DFT results

1. beta-Ga2O3 [C2/m], F on O's site next to N on O's site: r2SCAN metastable triple donor level (3+/2+) above E_v -0.65 eV
2. β-trisilicon tetranitride [P6_3/m], silicon-site boron next to silicon-site phosphorus: PBE0 (remark: some electrons of B_Si–P_Si(-4) may be the host's own; B_Si–P_Si(-4) may not be converged) metastable transition level (3-/4-) above E_v 5.97 eV